AlAu5Pd6 (Immm) was studied in DFT-r2SCAN, where its electrons per atom (filled shells, Pd 4d) equals 9.4, its band centre from the Fermi level (filled shells, Pd 4d) equals -2.41 eV, its electrons per atom (filled shells, Au 5d) equals 9.7, its band centre from the Fermi level (filled shells, Au 5d) equals -3.93 eV, its electrons per atom (filled shells, Al 3p) equals 2.0 and its band centre from the Fermi level (filled shells, Al 3p) equals -4.02 eV.
ScNb3P6O24 (R3) was studied in DFT-r2SCAN, where its electrons per atom (filled shells, O 2p) equals 5.0 and its band centre from the valence band top (filled shells, O 2p) equals -2.84 eV.
V2O11Se2 (C2/c) was studied in DFT-r2SCAN, where its electrons per atom (filled shells, V 3d) equals 2.9, its band centre from the valence band top (filled shells, V 3d) equals -3.08 eV, its electrons per atom (filled shells, Se 4p) equals 1.4, its band centre from the valence band top (filled shells, Se 4p) equals -5.49 eV, its electrons per atom (filled shells, O 2p) equals 4.7 and its band centre from the valence band top (filled shells, O 2p) equals -2.27 eV.
C11H6AgNO4 (P-1) was studied in r2SCAN+rVV10, where its electrons per atom (filled shells, N 2p) equals 3.4, its band centre from the valence band top (filled shells, N 2p) equals -4.42 eV, its electrons per atom (filled shells, H 1s) equals 0.6 and its band centre from the valence band top (filled shells, H 1s) equals -6.14 eV.